Q: What does optB88-vdW give for B2PSb (R3m) (+2% uniaxial strain along [11-20])?
A: The computed band gap Eg is 0.19 eV.

Task: estimate the r2SCAN result for Nb (Im-3m).
Answer: intrinsic resistivity at 300 K 19.0 μΩ-cm
Measurements on Nb (Im-3m) find a resistivity of 15.22 μΩ cm (bcc, 273 K).

Q: What does r2SCAN with HSE06 band edges give for a potassium interstitial in KTaP2O6(P2O7) (P212121) (remark: further charges may be stable)?
A: The unpaired-electron count n_unp at a net charge of +1 is 0.00 and the unpaired-electron count n_unp at a net charge of 0 is 1.

Q: What does r2SCAN give for Na5RhO5 (C2/m)?
A: The V/N is 12.6 Å3/atom.

Task: estimate the MACE-MPA-0 (machine-learned potential) result for Ba2LaTaO6 (R-3) (+2.4% uniaxial strain along [1-100], other dimensions held) (remark: without LO-TO splitting).
Answer: ω_max(Γ) 718 1/cm

Q: What does r2SCAN+rVV10 give for amorphous Si50La33Ti17 oxide (remark: a learned potential made the glass; this method failed its lab check; its conductivities tend to be low)?
A: The κAF(100 K) is 0.364 W/m-K, the κAF(150 K) is 0.488 W/m-K, the κAF(200 K) is 0.574 W/m-K, the κAF(250 K) is 0.635 W/m-K, the κAF(400 K) is 0.740 W/m-K and the κAF(500 K) is 0.777 W/m-K.

Task: estimate the EAM (force field) result for D0a MoNi3 (+2.4% biaxial strain in the (010) plane) (remark: doubtful: it relaxed to a cell whose proportions differ from the given one's by over 8%).
Answer: E_strained − E_unstrained 11.46 meV per atom and mean biaxial stress (tension positive) 6.236 GPa

Q: What does r2SCAN give for Sc2RhAu (P4/mmm)?
A: The interband ε2 at 0.5 eV is 31, the interband ε2 at 0.75 eV is 29, the interband ε2 at 1 eV is 18, the interband ε2 at 1.25 eV is 10, the interband ε2 at 1.5 eV is 8.2 and the interband ε2 at 2 eV is 6.7.